DFT results

Mn3OF5 [P1] was studied in r2SCAN+U, where its Drude plasma frequency equals 0.58 eV, its square root of the mean-square Fermi velocity equals 0.88 ×10⁵ m/s, its λ × ρ_0 equals 143 ×10⁻¹⁶ Ω m², its lowest free-carrier plasma energy equals 0.43 eV, its largest intraband plasma frequency equals 0.76 eV and its resistivity scaling figure of merit ρλ for the best axis equals 91.8 ×10⁻¹⁶ Ω m². Sc4Ni2AlGe4 [No. 12] was studied in DFT-r2SCAN, where its Drude plasma frequency equals 2.21 eV, its square root of the mean-square Fermi velocity equals 3.08 ×10⁵ m/s, its λ × ρ_0 equals 33.5 ×10⁻¹⁶ Ω m², its lowest free-carrier plasma energy equals 1.53 eV, its largest intraband plasma frequency equals 2.64 eV and its resistivity scaling figure of merit ρλ for the best axis equals 23.5 ×10⁻¹⁶ Ω m². Ba2AgAl [No. 11] was studied in DFT-r2SCAN, where its Drude plasma frequency equals 1.42 eV, its square root of the mean-square Fermi velocity equals 2.52 ×10⁵ m/s, its λ × ρ_0 equals 68.3 ×10⁻¹⁶ Ω m², its lowest free-carrier plasma energy equals 0.86 eV, its largest intraband plasma frequency equals 1.98 eV and its resistivity scaling figure of merit ρλ for the best axis equals 40.2 ×10⁻¹⁶ Ω m². Within DFT-r2SCAN, ScMgPt2 [No. 123] is found to have a Drude plasma frequency of 5.74 eV, a square root of the mean-square Fermi velocity of 8.22 ×10⁵ m/s, a λ × ρ_0 of 13.2 ×10⁻¹⁶ Ω m², a lowest free-carrier plasma energy of 2.21 eV, a largest intraband plasma frequency of 6.85 eV and a resistivity scaling figure of merit ρλ for the best axis of 9.43 ×10⁻¹⁶ Ω m². Within DFT-r2SCAN, Mg3PdZn2 [No. 65] is found to have a Drude plasma frequency of 7.15 eV, a square root of the mean-square Fermi velocity of 10.7 ×10⁵ m/s, a λ × ρ_0 of 10.7 ×10⁻¹⁶ Ω m², a lowest free-carrier plasma energy of 6.60 eV, a largest intraband plasma frequency of 7.54 eV and a resistivity scaling figure of merit ρλ for the best axis of 9.83 ×10⁻¹⁶ Ω m². Sr2MnZn2As2O2 [I4/mmm] was studied in DFT-r2SCAN, where its Drude plasma frequency equals 2.04 eV, its square root of the mean-square Fermi velocity equals 6.57 ×10⁵ m/s, its λ × ρ_0 equals 80.6 ×10⁻¹⁶ Ω m², its lowest free-carrier plasma energy equals 0.21 eV, its largest intraband plasma frequency equals 2.50 eV and its resistivity scaling figure of merit ρλ for the best axis equals 54.0 ×10⁻¹⁶ Ω m². FeRhPt [No. 63] was studied in DFT-r2SCAN, where its Drude plasma frequency equals 4.63 eV, its square root of the mean-square Fermi velocity equals 4.40 ×10⁵ m/s, its λ × ρ_0 equals 12.1 ×10⁻¹⁶ Ω m², its lowest free-carrier plasma energy equals 3.62 eV, its largest intraband plasma frequency equals 5.14 eV and its resistivity scaling figure of merit ρλ for the best axis equals 9.19 ×10⁻¹⁶ Ω m². Ta4In [No. 12] was studied in DFT-r2SCAN, where its Drude plasma frequency equals 2.97 eV, its square root of the mean-square Fermi velocity equals 2.70 ×10⁵ m/s, its λ × ρ_0 equals 16.3 ×10⁻¹⁶ Ω m², its lowest free-carrier plasma energy equals 2.81 eV, its largest intraband plasma frequency equals 3.17 eV and its resistivity scaling figure of merit ρλ for the best axis equals 14.8 ×10⁻¹⁶ Ω m². Within DFT-r2SCAN, TbRuGa3 [No. 221] is found to have a Drude plasma frequency of 3.46 eV, a square root of the mean-square Fermi velocity of 4.77 ×10⁵ m/s and a λ × ρ_0 of 21.2 ×10⁻¹⁶ Ω m². Ag2PdCl5 [No. 63] was studied in r2SCAN+rVV10, where its Drude plasma frequency equals 2.32 eV, its square root of the mean-square Fermi velocity equals 7.86 ×10⁵ m/s, its λ × ρ_0 equals 72.6 ×10⁻¹⁶ Ω m², its lowest free-carrier plasma energy equals 0.21 eV, its largest intraband plasma frequency equals 4.00 eV and its resistivity scaling figure of merit ρλ for the best axis equals 24.4 ×10⁻¹⁶ Ω m². YScZn3 [No. 12] was studied in DFT-r2SCAN, where its Drude plasma frequency equals 2.73 eV, its square root of the mean-square Fermi velocity equals 3.78 ×10⁵ m/s, its λ × ρ_0 equals 25.7 ×10⁻¹⁶ Ω m², its lowest free-carrier plasma energy equals 2.04 eV, its largest intraband plasma frequency equals 3.29 eV and its resistivity scaling figure of merit ρλ for the best axis equals 17.5 ×10⁻¹⁶ Ω m². Within DFT-r2SCAN, Ir4Cu2B3 [No. 38] is found to have a Drude plasma frequency of 5.23 eV, a square root of the mean-square Fermi velocity of 6.48 ×10⁵ m/s, a λ × ρ_0 of 12.2 ×10⁻¹⁶ Ω m², a lowest free-carrier plasma energy of 3.08 eV, a largest intraband plasma frequency of 6.22 eV and a resistivity scaling figure of merit ρλ for the best axis of 8.70 ×10⁻¹⁶ Ω m².